## trigonal InAg2AlO4 (P-3m1)
PET-OMAD-S+D3(BJ) (machine-learned potential) results
volume of the unit cell: 99.72 Å³
number of formula units Z: 1

## Bi4Ge3O12 (I-43d)
MS2 results
volume of the unit cell (76 atoms): 1161 Å³